According to r²SCAN, Ac3BiSn4O14 (actinium bismuth tin oxide) (space group R-3m) has a unit cell volume (hexagonal axes, Z = 3) of 958.3 Å³.
According to r²SCAN+U, Na2CaMn3Si6O18 (space group P1) has a unit cell volume (Z = 1) of 343.8 Å³ and a volume per atom of 11.46 Å³.
According to PET-OMat-S+D3(BJ) (machine-learned potential), Ag2BaSiS3Se (space group P1) has a unit cell volume of 185.6 Å³ and a number of atoms in the cell of 8.
At the HSE level, Co2N (cobalt nitride) (space group Pnnm) shows a unit cell volume (6 atoms) of 52.14 Å³.
At the r²SCAN level, Sr3Pd3Ga8 intermetallic (space group Immm) shows a unit cell volume (28 atoms) of 564.8 Å³ and a volume per atom of 20.17 Å³.
At the r²SCAN+U level, V2SiO6 (space group Fdd2) shows a unit cell volume of 777.6 Å³, a number of formula units Z of 8 and a volume per atom of 10.80 Å³.
At the r²SCAN level, CaMn2As2 (calcium manganese arsenide) (space group P-3m1) shows a unit cell volume of 107.8 Å³ and a number of formula units Z of 1.
According to r²SCAN, Nb2Mo3 (space group I4/mmm) has a unit cell volume of 165.0 Å³, a number of formula units Z of 2 and a volume per atom of 16.50 Å³.